Computed values

CHGNet 0.3.0 (machine-learned potential) gives barium tin oxide (BaSnO3) (I4/m, no. 87) a conventional cell volume of 716.7 Å³, a number of atoms in the cell of 40 and a volume per atom of 17.92 Å³. OFR2 gives LiAlGe (lithium aluminum germanide) (F-43m, no. 216) a unit cell volume (12 atoms) of 209.9 Å³ and a volume per atom of 17.49 Å³.